AuRh2Ca5 in I4/mcm was studied in r²SCAN, where its unscreened plasma energy of the conduction electrons equals 2.32 eV, its minimum unscreened ħω_p over polarizations equals 2.25 eV, its lowest-energy plasmon equals 9.06 eV, its plasmonic quality factor −ε1/ε2 at 633 nm equals 0.23, its solar absorptance at zero transmittance equals 43 % and its visible light transmission (VLT) through a 10 nm film equals 33 %. Within r2SCAN+rVV10, Y2(CO3)2(C2O4)·2H2O in Cmcm is found to have an energy offset between the first and second valence bands of 0.00 eV. a cubic LiCl(100)/trigonal HfS2(0001) junction was studied in r2SCAN+rVV10 with HSE06 band edges, where its band offset VBM(LiCl) − VBM(HfS2) equals -1.10 eV and its band offset CBM(LiCl) − CBM(HfS2) equals 4.94 eV. La2Ni2Ga in P4/mbm was studied in r²SCAN, where its free-carrier plasma frequency equals 3.69 eV, its rms electron group velocity at EF equals 3.96 ×10⁵ m/s, its electrical resistivity times electron MFP equals 15.3 ×10⁻¹⁶ Ω m², its lowest free-carrier plasma energy equals 3.38 eV, its maximum plasma frequency equals 4.24 eV and its resistivity–mean free path product along the best axis equals 12.1 ×10⁻¹⁶ Ω m². Within HSE06 + SOC, holes in Ba2InGaO5 in Imma is found to have a S (300 K, doping 1e+18 cm⁻³) of 526 μV/K, a S (300 K, doping 1e+19 cm⁻³) of 328 μV/K, a S (300 K, doping 1e+20 cm⁻³) of 133 μV/K and a S (300 K, doping 1e+21 cm⁻³) of 16 μV/K. Within r²SCAN, Al6Cu4Ca in P-6m2 is found to have an ε″ (interband, 3 eV) of 18 and an ε″ (interband, 5 eV) of 4.8. Within r2SCAN + SOC, positive charge carriers (holes) in Ca4AsPO in I4mm is found to have a S (900 K, doping 1e+18 cm⁻³) of 694 μV/K, a S (900 K, doping 1e+19 cm⁻³) of 497 μV/K, a S (900 K, doping 1e+20 cm⁻³) of 304 μV/K and a S (900 K, doping 1e+21 cm⁻³) of 137 μV/K. Within r²SCAN, BiFr4AsN4 in Fmm2 is found to have a ρ of 5.616 g/cm^3, an avg. NN distance rNN of 2.384 Å, a unit-cell parameter a of 10.15 Å, a unit cell dimension b of 10.28 Å, a c lattice constant of 13.97 Å and an average N-site bond length (first coordination sphere) of 1.540 Å. ZrNiBa2S5 in Cmc21 was studied in r2SCAN+rVV10, where its gravimetric heat capacity at constant volume (298 K) equals 0.356 J g⁻¹ K⁻¹. La4AsPTe2 in P2/m was studied in r2SCAN+rVV10, where its real permittivity ε′ at 633 nm equals 6.8 and its absorptive part ε2 of the complex permittivity for 633 nm light equals 1.6. Within r²SCAN, monoclinic lanthanum orthotantalate is found to have a mean force-constant self-term for La of 187 N/m, a mean force-constant self-term for Ta of 473 N/m and a mean force-constant self-term for O of 201 N/m. Cs3Rb3Te2Se4 in P-62m was studied in r2SCAN+rVV10, where its 5p-projected electron count per Te site in the occupied bands equals 4.8, its band center ε_5p − E_VBM of occupied Te states equals -1.37 eV, its 4p-projected electron count per Se site in the occupied bands equals 4.8 and its band center ε_4p − E_VBM of occupied Se states equals -1.68 eV.